Simulation summary

rhombohedral SbI3 (space group R-3), (10-14) surface, ending in half a plane of I over SbI2 by r2SCAN+rVV10 => surface energy σ 0.18 J/m²